Compound, Symmetry, System, Method, Remark, Result
NH4Te2·NH3, P1, -, r²SCAN+rVV10, -, N 2p PDOS at EF (states/eV/N atom) 0.007; H 1s PDOS at EF (states/eV/H atom) 0.002; Te 5s PDOS at EF (states/eV/Te atom) 0.017; Te 5p PDOS at EF (states/eV/Te atom) 0.58
CsPuHCl6, P1, -, r²SCAN+U, -, electron occupation of the 5p subshell per cesium atom 6.0; Cs 5p-band center vs. VBM (occupied states) -5.96 eV; electron occupation of the 6d subshell per plutonium atom 2.2; electron occupation of the 5f subshell per plutonium atom 4.8; Pu 5f-band center vs. VBM (occupied states) -1.47 eV; electron occupation of the 1s subshell per hydrogen atom 0.5
In6Bi3Te2Se, C2/m, -, WC, -, density of states N(E) averaged over approximately EF ± 0.4 eV 0.425 states/eV per atom
Rh2Zn3Sn2, P63/mmc, -, DFT (r2SCAN), -, unscreened plasma frequency 5.52 eV; RMS Fermi velocity 6.99 ×10⁵ m/s; electrical resistivity times electron MFP 11.7 ×10⁻¹⁶ Ω m²; lowest plasma frequency ωp 4.29 eV; highest plasma frequency ωp in any direction 6.05 eV; ρ0λ along the best axis 9.75 ×10⁻¹⁶ Ω m²
Ca3Pd2As3, Cmcm, -, DFT (r2SCAN), -, electron occupation of the 4d subshell per palladium atom 9.4; band center ε_4d − EF of occupied Pd states -3.04 eV; electron occupation of the 4s subshell per arsenic atom 1.7; band center ε_4s − EF of occupied As states -10.98 eV; electron occupation of the 4p subshell per arsenic atom 4.2; band center ε_4p − EF of occupied As states -2.86 eV
LaAuPd2, R3m, -, SevenNet-0 (machine-learned potential), -, lowest optical phonon frequency at Γ (imaginary shown as negative) 41.55 1/cm
NaLiTiTeO6, R3, -, r²SCAN+D3(BJ)-ATM, -, average ε∞ 3.704; long-wavelength index of refraction (isotropic average) 1.924; birefringence Δn (ne − no) -0.356
rhombohedral RbLuSe2(10-11) covered by tetragonal MgSiAs2(110), -, -, r²SCAN+rVV10, -, W_sep 0.406 J/m^2; minimum distance across the interface d_min 2.36 Å; interface dipole barrier 1.60 eV
YbIn2P2, R-3m, -, DFT (r2SCAN), -, theoretical Eg (with SOC) 0.00 eV
HfTiAu2, P4mm, at 7.5 GPa, mBEEF, -, theoretical bandgap 0.00 eV
Rh3Pt4Cu2, C2/m, -, DFT (r2SCAN), -, average volume per atom 14.0 Å³/atom
VW3S2Se6, P-6m2, -, rev-vdW-DF2, -, formation enthalpy -0.69 eV atom⁻¹
Ti4NiRh, P4/mmm, -, DFT (r2SCAN), -, average volume of nickel atoms by Bader partitioning 17.9 Å³; average volume of rhodium atoms by Bader partitioning 20.9 Å³
Nd2Tb4O8(O2), P2/m, -, DFT (r2SCAN), -, crystallographic density Dx 7.98 g/cm^3; formation energy with respect to competing phases 41 meV per atom
Ca6Bi2AsP, P21/c, -, r²SCAN shifted to the HSE06 gap with spin–orbit coupling, -, refractive index extrapolated to infinite wavelength 3.05; optical dielectric constant 9.30; 589 nm refractive index 3.96; long-wavelength Δn 0.087; birefringence at 589 nm 0.080; direct absorption onset at α = 1 μm⁻¹ 1.28 eV
NdAgPb, P63mc, -, DFT (r2SCAN), -, average volume of neodymium atoms by Bader partitioning 22.2 Å³; average volume of silver atoms by Bader partitioning 24.5 Å³; average volume of lead atoms by Bader partitioning 32.2 Å³
RbMgInF4, I4mm, -, DFT (r2SCAN), -, crystallographic density Dx 4.315 g/cm^3; avg. NN distance rNN 2.212 Å; unit-cell parameter a 3.999 Å; c-axis lattice parameter 14.47 Å; average nearest-neighbor distance at the 9-coordinate In site 2.853 Å
Cd3Pt4Li, I4/mmm, -, DFT (PBEsol), -, formation enthalpy -0.36 eV atom⁻¹
CaVSi2O7, C2, -, r²SCAN+U, -, B0 160 GPa
Mn2Co3IrAl2, P-4m2, -, DFT (r2SCAN), -, theoretical bandgap 0.00 eV
beta-lithium aluminide, -, p-type transport, r²SCAN with spin–orbit coupling, "The undoped crystal's own electrons and holes change the coefficient by 10 μV/K or more up to 10²⁰ per cm³ at 300 K, up to 10²¹ at 600 K and up to 10²¹ at 900 K, and the second set's often at heavier doping and lower temperature too. Those values, of which some even have their sign reversed, hang on the overlap, and on giving electrons and holes the same relaxation time. r2SCAN can close a real gap. HSE06 gives these bands no gap", max. power factor/τ (T = 300 K) 2.9 ×10¹⁰ W/(m K² s); max. power factor/τ (T = 600 K) 5.8 ×10¹⁰ W/(m K² s); max. power factor/τ (T = 900 K) 6.7 ×10¹⁰ W/(m K² s)
ScCd2, P6/mmm, -, DFT-LDA, -, Debye temperature from elastic constants 288.1 K
Hf3Cu4Si2, P-62m, "(11-21) surface, terminated by 2 Si, with 2 Hf beneath", DFT (r2SCAN), -, work function Φ 4.41 eV
VCoNi14, Amm2, -, DFT (r2SCAN), -, average volume of vanadium atoms by Bader partitioning 9.0 Å³; average volume of cobalt atoms by Bader partitioning 10.8 Å³; average volume of nickel atoms by Bader partitioning 10.8 Å³
K2Sc2Sb2S, I4/mmm, -, r²SCAN+rVV10, -, L* 65; CIELAB a* -2; b* -8; C*ab 8
KBi(IO3)3(OH), P-1, -, DFT (r2SCAN), -, electron occupation of the 1s subshell per hydrogen atom 0.3; H 1s-band center vs. VBM (occupied states) -5.22 eV; electron occupation of the 5p subshell per iodine atom 2.3; I 5p-band center vs. VBM (occupied states) -5.16 eV; electron occupation of the 2p subshell per oxygen atom 5.0; O 2p-band center vs. VBM (occupied states) -2.46 eV
C13H12O4, P21, -, r²SCAN+rVV10, -, energy above hull (E_hull) 225 meV per atom; E_coh per atom 5.08 eV atom⁻¹; crystallographic density Dx 1.51 g/cm^3
CaCuMnTe3, P21/m, at 300 K, r²SCAN+rVV10, -, third-order force as a percentage of the second-order force for classical thermal displacements 26; percent 4-phonon contribution to τ⁻¹ of heat-carrying phonons 13; percentage of lattice thermal conductivity from wave-like tunnelling 13
"amorphous silicon-arsenic-tellurium-selenium (23 at.% Si, 11 at.% As, 8 at.% Te and 58 at.% Se)", -, -, r²SCAN+rVV10, a learned potential made the glass; its conductivities tend to be high, 300 K min. thermal conductivity (Cahill-Pohl) 0.23 W/(m·K); high-temperature minimum thermal conductivity (Cahill model) 0.23 W/(m·K); longitudinal speed of sound 2.01 km s⁻¹; vT 1.10 km s⁻¹
Nb3S5, P1, -, DFT (r2SCAN), -, unscreened plasma frequency 0.50 eV; RMS Fermi velocity 1.52 ×10⁵ m/s; electrical resistivity times electron MFP 357 ×10⁻¹⁶ Ω m²; lowest plasma frequency ωp 0.32 eV; highest plasma frequency ωp in any direction 0.60 eV; ρ0λ along the best axis 257 ×10⁻¹⁶ Ω m²
SrCdO2, P3121, -, SCAN+rVV10, -, theoretical bandgap 1.84 eV
interface between Au(111) and Ca-terminated CaZrO3(010) (orthorhombic perovskite type), -, -, r²SCAN+rVV10, this method failed a lab check: a work of adhesion's change between two substrates, W_sep 0.89 J/m^2; adhesion work (no more than twice the surface energy of the metal) 0.89 J/m^2; Young's contact angle 106 deg